crystal  space group  system  theory  remark  result
Rh<sub>6</sub>CoFe  P4/mmm  -  r²SCAN with spin–orbit coupling  -  magneto-crystalline anisotropy energy density K<sub>MCA</sub> 0.14 MJ/m³; magneto-crystalline anisotropy energy E<sub>MCA</sub> 0.047 meV per magnetic atom; anisotropy field 0.40 T; κ (magnetic hardness) 0.48; BH_max limit 153 kJ/m³; spin magnetization 0.88 T
AlGa<sub>2</sub>Tl<sub>2</sub>As<sub>5</sub>  R3m  -  DFT-HSE06  -  calculated bandgap energy 0.00 eV
CaYRu2Si2  P4mm  -  DFT-r2SCAN  -  mean imaginary part of the interband dielectric function from 800 to 2500 nm 20
Ba2SrSnO  Imma  119Sn Mössbauer spectrum  r²SCAN+rVV10  -  isomer shift (IS) at the Sn site relative to CaSnO<sub>3</sub> or SnO<sub>2</sub> 1.81 mm/s; tin quadrupole splitting Δ 0.46 mm/s; principal component of the electric field gradient at the tin site -5.49 ×10²¹ V/m²; (V<sub>xx</sub> − V<sub>yy</sub>)/V<sub>zz</sub> at the Sn site 0.05
Sn<sub>7</sub>TiO<sub>16</sub>  Immm  300 K  DFT-r2SCAN  -  50% thermal conductivity accumulation frequency 85 cm^-1; 90% thermal conductivity accumulation frequency 189 cm^-1
RbHS  P2<sub>1</sub>/m  -  TPSS  -  atomic volume 28.0 Å3/atom
GaIrTiMg  F-43m  -  DFT-r2SCAN  -  modulus of rigidity (G) 47.7 GPa; tensile modulus 129 GPa; Poisson's ratio 0.35; mass density 9.10 g/cm³; bulk modulus 147 GPa; A<sub>U</sub> 3.2
MnCoO<sub>3</sub>  R-3  neutral missing Mn atom, supercell size: 40 atoms  DFT-r2SCAN  -  total spin moment per cell 7 Bohr magnetons; largest atomic spin magnetic moment 2.788 Bohr magnetons
non-crystalline Ti<sub>0.3333</sub>O<sub>0.6667</sub>  -  Mn-for-Ti substitution, site average  DFT-HSE06  this method missed its lab check; a learned potential made the glass  E<sub>t</sub> − E<sub>V</sub>, vertical transition -2 → -1 1.51 eV; vertical (Franck–Condon) -2 → -1 transition level below the CBM 2.73 eV
AgPd<sub>5</sub>As<sub>2</sub>  Immm  -  DFT-r2SCAN  -  unscreened Drude plasma frequency ħω_p 4.18 eV; smallest eigenvalue of the unscreened plasma frequency tensor 3.66 eV; −ε′/ε″ (633 nm) 0.55; solar absorptance α<sub>s</sub> (opaque) 37 %; T<sub>vis</sub> of a 10 nm film 33 %; width of the hyperbolic frequency range 0.00 eV
Ag<sub>3</sub>Ru  P-6m2  -  DFT-PBEsol  -  mean density of states in a window of roughly ±0.2 eV centred on E<sub>F</sub> 0.772 states/eV per atom; electron spin polarization in an energy window around E<sub>F</sub> 3.34 %; Hill shear modulus 51.47 GPa; VRH Young's modulus 139.1 GPa; single-crystal elastic constant C11 258.1 GPa; single-crystal elastic constant C12 140.5 GPa
NaPbCl3  Cmcm  -  r²SCAN with spin–orbit coupling  -  electronic band gap at the r2SCAN+SOC level 3.07 eV
Rh<sub>9</sub>Cu<sub>6</sub>NaO<sub>18</sub>  C2/m  -  DFT-r2SCAN  -  formation enthalpy -0.87 eV atom⁻¹
Sc<sub>2</sub>TmNa<sub>3</sub>Se<sub>6</sub>  C2/m  -  DFT-r2SCAN  -  shortest Sc–Se bond length 2.73 Å; shortest Tm–Se bond length 2.81 Å; shortest Na–Se bond length 2.94 Å
CrMnCsF<sub>7</sub>  C2  temperature: 300  r²SCAN+U  -  four-phonon scattering fraction for heat-carrying modes at 300 K from the Boltzmann transport equation with r2SCAN+U 13.3 %; phonon mean free path at 50% cumulative lattice thermal conductivity at 300 K (BTE, r2SCAN+U) 2.5 nm
bixbyite In<sub>2</sub>O<sub>3</sub>  Ia-3  complex formed by an Al-for-In substitution and a Si-for-In substitution  DFT-HSE06  the host may rearrange around Al_In–Si_In(+3)  E<sub>b</sub> (Fermi level at the host's own trapped hole's level, energy cost of separating the pair) 0.63 eV
SnZn<sub>2</sub>Se<sub>4</sub>  I-42m  300 K  r²SCAN+rVV10  -  cubic-to-harmonic force ratio in percent at classical thermal displacements 19; Γ<sub>4ph</sub> as a percentage of Γ<sub>total</sub> for heat-carrying phonons 10; coherence contribution to lattice thermal conductivity in percent 1
Cu<sub>4</sub>Ag<sub>2</sub>F<sub>9</sub>  C2/c  -  DFT-HSE06  -  calculated bandgap energy 0.00 eV
(C12H14N2)Cl2  P-1  -  r²SCAN+rVV10 shifted to the HSE06 gap  -  refractive index n at 52° from [100] (λ = 589 nm) 1.60; refractive index n at 38° from [100] (λ = 589 nm) 1.93; 589 nm refractive index for polarization 39° off the c-axis 2.11
orthorhombic RuAs<sub>2</sub>(010) on top of monoclinic ScAl<sub>3</sub>N<sub>4</sub>(010) [wurtzite (11-20)]  -  -  r²SCAN+rVV10 with HSE06 band edges  -  VBO (RuAs<sub>2</sub> relative to ScAl<sub>3</sub>N<sub>4</sub>) 1.53 eV; CBO (RuAs<sub>2</sub> relative to ScAl<sub>3</sub>N<sub>4</sub>) -2.51 eV
Ti<sub>2</sub>Y<sub>2</sub>O<sub>5</sub>Se<sub>2</sub>  I4/mmm  holes in the valence band  HSE06 with spin–orbit coupling  -  Seebeck coefficient α for a doping density of 1e+18/cm³ at 600 K 547 uV/K; Seebeck coefficient α for a doping density of 1e+19/cm³ at 600 K 349 uV/K; Seebeck coefficient α for a doping density of 1e+20/cm³ at 600 K 163 uV/K; Seebeck coefficient α for a doping density of 1e+21/cm³ at 600 K 98 uV/K
C<sub>14</sub>H<sub>7</sub>N<sub>3</sub>O<sub>6</sub>  P2/c  -  r²SCAN+rVV10  -  formation enthalpy -0.15 eV atom⁻¹
BiCuMo2O8  P1  -  DFT-r2SCAN  signs depend on the cell's orientation  r33 Pockels coefficient 1.09 pm/V; r52 Pockels coefficient -0.97 pm/V; r12 Pockels coefficient -0.92 pm/V; r41 Pockels coefficient -0.89 pm/V; r42 Pockels coefficient -0.72 pm/V; r43 Pockels coefficient -0.18 pm/V
(100)-oriented Mn<sub>2</sub>As surface  P4/nmm  outermost layer Mn<sub>2</sub>As, subsurface Mn<sub>2</sub>As  DFT-r2SCAN  -  surface energy per unit area 1.06 J m-2
Na<sub>2</sub>Zn<sub>3</sub>(SeO<sub>3</sub>)<sub>4</sub>·2H<sub>2</sub>O  C2/c  -  DFT-HSE06  -  calculated bandgap energy 5.53 eV
SrCaF2Br2  P-1  -  DFT-r2SCAN  without LO-TO splitting  highest phonon wavenumber at q = 0 (without LO–TO splitting) 414 cm^-1
TlIr<sub>4</sub>W  I4/mmm  -  DFT-r2SCAN  -  atomic volume 17.5 Å3/atom
Au<sub>4</sub>Cu<sub>2</sub>Sr<sub>3</sub>  C2/m  -  DFT-r2SCAN  -  width of the hyperbolic frequency range 0.00 eV; mean imaginary part of the interband dielectric function from 800 to 2500 nm 14
TiGaLaO<sub>5</sub>  C2/c  holes in the valence band  r²SCAN with spin–orbit coupling  -  Seebeck coefficient α for a doping density of 1e+18/cm³ at 600 K 784 uV/K; Seebeck coefficient α for a doping density of 1e+19/cm³ at 600 K 585 uV/K; Seebeck coefficient α for a doping density of 1e+20/cm³ at 600 K 388 uV/K; Seebeck coefficient α for a doping density of 1e+21/cm³ at 600 K 196 uV/K
Co3Sn2S2  R-3m  neutral Co vacancy, Co-rich  DFT-r2SCAN  -  formation energy before geometry optimization 1.03 eV; change in net magnetic moment -2.8 Bohr magnetons
L10 IrNb  -  -  DFT-r2SCAN  -  plasma frequency 7.88 eV; Fermi velocity v<sub>F</sub> (rms) 7.10 ×10⁵ m/s; ρλ 5.92 ×10⁻¹⁶ Ω m²; ω<sub>p</sub>,min 7.81 eV; maximum plasma frequency 7.92 eV; resistivity × MFP along the best axis 5.78 ×10⁻¹⁶ Ω m²
Cs2ZnSn  Cmcm  -  DFT-HSE06  -  highest Γ-point phonon frequency of the simulation cell 226.4 cm^-1